junction between Ge1−xSnx (x = 0.125) and Si1−xGex (x = 0.78125), coherently strained to (001)-oriented Ge0.9Sn0.1
functional: HSE06 + spin-orbit coupling
electron barrier from the first layer into the second: 0.103 eV
hole barrier from the first layer into the second: 0.177 eV
theoretical first layer's gap: 0.280 eV
theoretical second layer's gap: 0.560 eV

junction between β-Al0.5In0.25Ga1.25O3 and β-Ga2O3, coherently strained to (010)-oriented β-Ga2O3
functional: a dielectric-dependent hybrid + spin-orbit coupling
electron barrier from the first layer into the second: -0.230 eV
theoretical first layer's gap: 5.172 eV
theoretical second layer's gap: 5.041 eV

junction between GaAs and In0.125Ga0.875As0.5P0.5, coherently strained to (001)-oriented GaAs
functional: HSE06 + spin-orbit coupling
electron barrier from the first layer into the second: 0.140 eV
hole barrier from the first layer into the second: 0.164 eV
theoretical first layer's gap: 1.304 eV
theoretical second layer's gap: 1.608 eV

junction between Al0.375Ga0.625As0.8125P0.1875 and Al0.8125Ga0.1875As0.3125P0.6875, coherently strained to (001)-oriented GaAs
functional: HSE06 + spin-orbit coupling
electron barrier from the first layer into the second: -0.419 eV
hole barrier from the first layer into the second: 0.407 eV
theoretical first layer's gap: 1.884 eV
theoretical second layer's gap: 1.872 eV

Al0.6875Ga0.3125As/GaAs on GaAs(001)
functional: HSE06 + spin-orbit coupling
electron barrier from the first layer into the second: -0.252 eV
hole barrier from the first layer into the second: -0.398 eV
theoretical first layer's gap: 1.954 eV
theoretical second layer's gap: 1.304 eV

InAs/In0.8125Ga0.1875As on InAs(001)
functional: HSE06 + spin-orbit coupling
electron barrier from the first layer into the second: 0.020 eV
hole barrier from the first layer into the second: -0.057 eV
theoretical first layer's gap: 0.300 eV
theoretical second layer's gap: 0.262 eV

β-In0.5Ga1.5O3/β-In0.25Ga1.75O3 on β-In0.25Ga1.75O3(001)
functional: a dielectric-dependent hybrid + spin-orbit coupling
electron barrier from the first layer into the second: 0.127 eV
theoretical first layer's gap: 4.559 eV
theoretical second layer's gap: 4.739 eV

junction between MgS1−xTex (x = 0.9375) and CdxMg1−xTe (x = 0.75), coherently strained to (001)-oriented CdTe
functional: HSE06 + spin-orbit coupling
electron barrier from the first layer into the second: -0.689 eV
hole barrier from the first layer into the second: -0.482 eV
theoretical first layer's gap: 2.813 eV
theoretical second layer's gap: 1.643 eV

junction between Al0.375Ga0.625As0.625P0.375 and GaAs, coherently strained to (001)-oriented GaAs
functional: HSE06 + spin-orbit coupling
electron barrier from the first layer into the second: -0.240 eV
hole barrier from the first layer into the second: -0.335 eV
theoretical first layer's gap: 1.879 eV
theoretical second layer's gap: 1.304 eV

junction between SrHfO3 and BaSnO3, coherently strained to (001)-oriented BaSnO3
functional: a dielectric-dependent hybrid + spin-orbit coupling
remark: this method failed a lab check: barrier for electrons
electron barrier from the first layer into the second: -3.383 eV

junction between ZnxCd1−xTe (x = 0.5625) and MgTe, coherently strained to (001)-oriented Zn0.625Cd0.375Te
functional: HSE06 + spin-orbit coupling
electron barrier from the first layer into the second: 0.717 eV
hole barrier from the first layer into the second: 0.716 eV
theoretical first layer's gap: 1.59 eV
theoretical second layer's gap: 3.02 eV

junction between InxGa1−xAs (x = 0.375) and InxGa1−xAs (x = 0.5625), coherently strained to (110)-oriented InP
functional: HSE06 + spin-orbit coupling
electron barrier from the first layer into the second: 0.003 eV
hole barrier from the first layer into the second: 0.030 eV
theoretical first layer's gap: 0.575 eV
theoretical second layer's gap: 0.608 eV